{"compound": "MgCu3O4", "space_group": "P3m1", "method": "PET-OMat-S (machine-learned potential)", "cell volume V (Z = 1) [Å³]": 94.20, "volume per atom [Å³]": 11.77}